Calculated properties

r2SCAN+rVV10 predicts that C15H13ClN4O (No. 2) has a CBM effective mass of 46.00 m0. DFT-LDA predicts that CsILi2Te (No. 107) has a CBM effective mass of 0.41 m0. r2SCAN-L gives ordered Cs0.5Rb0.5PbBr3 (No. 31) a CBM effective mass of 0.70 m0. GGA-PBEsol predicts that HfSi2O6 (C222) has a CBM effective mass of 0.57 m0. r2SCAN+rVV10 gives InNaTe4Zn2 (No. 121) a CBM effective mass of 0.16 m0. r2SCAN+rVV10 gives CuC4N10H10Cl2 (P-1) a CBM effective mass of 23.00 m0. r2SCAN+rVV10 gives Fr2Mg2S3 (No. 12) a CBM effective mass of 0.28 m0. r²SCAN gives Cl6Cu2LiPd (No. 1) a CBM effective mass of 3.80 m0. r²SCAN gives BaGa12O19 (P63mc) a CBM effective mass of 0.28 m0. r²SCAN predicts that LaZn3N3 (P63/mmc) has a CBM effective mass of 0.20 m0. r²SCAN predicts that AsLiO4Rb2 (No. 36) has a CBM effective mass of 0.47 m0. r²SCAN predicts that LaAs2 (Cc) has a CBM effective mass of 0.59 m0. r²SCAN predicts that N4Na2ReY (No. 24) has a CBM effective mass of 0.85 m0. LMBJ gives CaLi4Sb2 (No. 166) a CBM effective mass of 0.43 m0. HSE gives In2S2SnTe3 (No. 1) (remark: doubtful) a CBM effective mass of 0.35 m0. GGA-PBEsol gives ordered Na2LiP0.5Sb0.5 (No. 38) a CBM effective mass of 0.11 m0. rMS-RPBEl gives ordered RbZnAs0.5P0.5 (No. 187) (superlattice with a 1 + 1 repeat) a CBM effective mass of 0.08 m0. r2SCAN+rVV10 predicts that ClErO (No. 166) has a CBM effective mass of 1.30 m0. r²SCAN predicts that Be2H7Li2Rb (No. 62) has a CBM effective mass of 0.71 m0. r2SCAN+rVV10 gives MgH10As4O16 (P-1) a CBM effective mass of 0.51 m0. r2SCAN+rVV10 predicts that FrAuSiS3 (C2/m) has a CBM effective mass of 0.50 m0. r2SCAN+rVV10 gives BaInSb (Cm) a CBM effective mass of 0.51 m0. rVV10 gives C6H8O4 (No. 1) ((010)-plane biaxial strain: +3.6%) (remark: doubtful) a CBM effective mass of 3.13 m0. r2SCAN+rVV10 predicts that C41H35FeNP2 (No. 1) has a CBM effective mass of 8.20 m0. r2SCAN+rVV10 gives RbK2Tl2Cl5 (Immm) a CBM effective mass of 1.10 m0. r2SCAN+rVV10 predicts that Cl6DyEr (No. 5) has a CBM effective mass of 1.30 m0. HSE gives ordered Ga0.75In0.25As0.25Sb0.5P0.25 (No. 6) a CBM effective mass of 0.05 m0. r2SCAN+rVV10 gives O6ThTiZr (No. 8) (uniaxial [100] strain of +1.6%) (remark: doubtful) a CBM effective mass of 3.86 m0. r²SCAN gives AlS6Sc2Y (No. 146) a CBM effective mass of 1.20 m0. r²SCAN gives CO3RbTl (No. 12) a CBM effective mass of 1.10 m0. GAM predicts that Cl2HRb3 (No. 164) has a CBM effective mass of 0.48 m0. r²SCAN predicts that Sr2ZnMoO6 (C2/m) has a CBM effective mass of 2.10 m0.